| Formula | Symmetry | Functional | Result |
|---|---|---|---|
| NaLi3H4 | Pm-3m | DFT (PBE) | unit cell volume 78.57 Å³; number of formula units Z 1; volume per atom 9.822 Å³ |
| orthorhombic ZnWO₄ (zinc tungstate) | Cmcm | DFT (PBE) | unit cell volume 335.8 Å³; number of atoms in the cell 24; volume per atom 13.99 Å³ |
| tetragonal ordered Sc₀.₅Al₀.₅N | P4/nmm | hybrid DFT (HSE06) | unit cell volume 79.62 Å³; number of atoms in the cell 8 |
| tetragonal NaAlGe | P4/nmm | DFT (PBE) | unit cell volume 130.3 Å³; number of formula units Z 2 |